Computed values

Within r2SCAN+rVV10, NbSe4 (P4/mcc) is found to have a cell volume V (10 atoms) of 223.8 Å³.
Within MACE-MPA-0 (machine-learned potential), Gd2O3 (C2/m) is found to have a cell volume V of 144.3 Å³ and a number of formula units Z of 2.
Within r2SCAN+rVV10+SOC, BaSrPb4As4 (P2/m) is found to have a cell volume V of 307.1 Å³ and a number of formula units Z of 1.
MnNi10 (C2/m) was studied in MEAM (force field), where its cell volume V (Z = 2) equals 243.2 Å³.